compound  space group  case  theory  remark  result
PtIr  R-3m, No. 166  in the unit cell of IrRh  r²SCAN  -  density of states within about 0.2 eV of the Fermi level 1.196 states/eV per atom; mean Fermi velocity 5.305 10⁵ m/s; Drude plasma energy (mean over directions) 8.961 eV; Drude plasma energy (in the basal plane) 8.754 eV; Drude plasma energy (along c) 9.362 eV; resistivity times mean free path, ρλ (mean over directions) 4.133 10⁻¹⁶ Ω m²
W6Ta5Hf  Immm, No. 71  -  r²SCAN  -  width of hyperbolic range 0.00 eV; mean interband ε2 from 800 to 2500 nm 21
Pt3U3Sb4  I-43d, No. 220  -  HSE06  -  calculated least direct gap 1.22 eV
ZnFeGe  Pmmm, No. 47  -  r²SCAN  metallic, and in good metals electrons carry most of the heat  bulk over shear modulus 1.70; longitudinal sound speed 4.93 km/s; transverse sound speed 2.83 km/s; mean sound speed 3.14 km/s; Debye temperature 375 K; minimum lattice thermal conductivity 0.95 W/(m K)
ordered RbIn0.5Ga0.5S2  P2/m, No. 10  -  SCAN  doubtful: it includes the strain energy of another functional's geometry  formation energy -1.00 eV per atom
La4N3F  Cmmm, No. 65  -  r²SCAN  -  unscreened plasma energy of free electrons 4.27 eV; least unscreened plasma energy over polarisations 3.94 eV; lowest plasmon 1.87 eV; width of clear window above plasmon 0.07 eV; sunlight absorbed by an opaque piece 51 %; daylight through a 10 nm film 81 %
amorphous Ge45Te55  -  -  r²SCAN+rVV10  a learned potential made the glass; this method failed its lab check; its conductivities tend to be low  Allen-Feldman thermal conductivity (600 K) 0.172 W/(m K)
Cr2YSiC  Cmcm, No. 63  -  r²SCAN  -  largest spin moment within a sphere 1.86 μB; best other order less best altermagnet -196 meV per magnetic atom